1. Ag$_4$BiPb (F$\bar{4}$3m): HSE06 unit cell volume (24 atoms) 527.2 Å³
2. 1T-SSeSn: MACE-MPA-0+D3(BJ) (machine-learned potential) unit cell volume 71.98 Å³, number of formula units Z 1, volume per atom 23.99 Å³
3. YbMo6S8 (R-3): r²SCAN unit cell volume (hexagonal axes) 825.8 Å³, number of atoms in the cell 45, volume per atom 18.35 Å³
4. Mo$_5$Ru (C2/m): r²SCAN unit cell volume 185.9 Å³, number of formula units Z 2
5. IKO$_6$Ti (P312): PBE unit cell volume (Z = 1) 143.4 Å³, volume per atom 15.93 Å³
6. BBaCu$_2$P (I4mm): SevenNet-l3i5 (machine-learned potential) unit cell volume (10 atoms) 178.4 Å³
7. LiOsSnV (F$\bar{4}$3m): LDA unit cell volume (16 atoms) 226.7 Å³, volume per atom 14.17 Å³
8. FeNi$_3$ (Cmmm): PW91 unit cell volume (8 atoms) 88.51 Å³